DFT results

pure Pd2Al3 by r²SCAN -> relative formation volume 2.44 %, ΔfH -390.70 kJ/mol, formation energy relative to competing phases -20.60 kJ/mol, modulus of elasticity 188.800 GPa, B 141.4 GPa, shear modulus 73.9 GPa
AgPd2Bi (P4/mmm) by PBEsol+DMFT -> linear specific heat coefficient γ 3.108 mJ/(mol K²)
Mn2VGa (Fm-3m) by r²SCAN -> heat capacity Cv at 50 K 19.6 J/(mol K), heat capacity Cv at 100 K 56.8 J/(mol K), heat capacity Cv at 200 K 85.2 J/(mol K), heat capacity Cv at 298 K 92.8 J/(mol K), heat capacity Cv at 600 K 98.0 J/(mol K), heat capacity Cv at 1000 K 99.2 J/(mol K)
perovskite calcium ferrate(IV) (CaFeO3) (Pnma) by r²SCAN, harmonic -> upper bound over lower bound of the lowest forbidden phonon frequency range (DFT-r2SCAN, 1 if there is none) 1, zero-point energy (ZPE) calculated with r2SCAN 59.8 meV/atom, r2SCAN vibrational entropy at 298 K 95.5 J/(mol K), r2SCAN harmonic volumetric specific heat at 298 K 3.17 MJ/(m³·K)
PtNiMg4S8 (C2/m), ε_[100] = +0.8%, uniaxial by PBEsol+DMFT -> linear specific heat coefficient γ 9.60 mJ/(mol K²)
Tl3Pr (Pm-3m) by r²SCAN (remark: 4f levels left out) -> hull distance 0.0 meV/atom, Fermi-level density of states 0.47 per eV per atom, unenhanced Sommerfeld coefficient γ 4.48 mJ/(mol K²), ρ_calc 11.19 g cm⁻³, ΔEf with SOC -0.429 eV atom⁻¹; vs experiment: formation enthalpy = -43.77 kcal/mol, or -0.4745 eV/atom (AuCu3 type, 298 K, DTA)
MoSrS3 (Pm-3m) by PBEsol+DMFT -> linear specific heat coefficient γ 8.265 mJ/(mol K²)
NiHf3P (Cmcm) by PBEsol+DMFT -> linear specific heat coefficient γ 5.735 mJ/(mol K²)
Sn2VS4Se2 (C2/m) by PBEsol+DMFT -> linear specific heat coefficient γ 28.935 mJ/(mol K²)
FeB (P-6m2), +1.5% biaxial strain in the (11-20) plane by PBEsol+DMFT -> linear specific heat coefficient γ 2.812 mJ/(mol K²); vs experiment: unstrained FeB (Pnma): Sommerfeld coefficient = 10.33 mJ/(mol K²)
Fe2Sr4TlO9 (Fmm2) by r²SCAN+U -> hull distance 1 meV/atom, Fermi-level density of states 0.11 per eV per atom, unenhanced Sommerfeld coefficient γ 4.2 mJ/(mol K²), ρ_calc 6.15 g cm⁻³, ΔEf with SOC -2.316 eV atom⁻¹
MgGa2Al3 (C2/m) by r²SCAN -> hull distance 98 meV/atom, cohesive energy 3.00 eV atom⁻¹, Fermi-level density of states 0.37 per eV per atom, unenhanced Sommerfeld coefficient γ 5.22 mJ/(mol K²), ρ_calc 3.90 g cm⁻³
Ni3FeSn2P6O24 (R3) by r²SCAN+U -> hull distance 110 meV/atom, Fermi-level density of states 0.25 per eV per atom, unenhanced Sommerfeld coefficient γ 21.6 mJ/(mol K²), ρ_calc 3.98 g cm⁻³, ΔEf with SOC -2.034 eV atom⁻¹
AlNi2Si2 (P-3m1) by PBEsol+DMFT -> linear specific heat coefficient γ 2.840 mJ/(mol K²)
AlTiY (P4/nmm), with the lattice vectors of YHfAl by PBEsol+DMFT -> linear specific heat coefficient γ 11.319 mJ/(mol K²)
lanthanum silver oxysulfide (LaAgOS) (Cmme) by GGA-PBEsol -> αV/3 (300 K) 11.82 ppm/K, Grüneisen parameter at 300 K 1.418, heat capacity Cp at 300 K 91.28 J/(mol K), entropy S at T = 298.15 K 128.20 J/(mol K)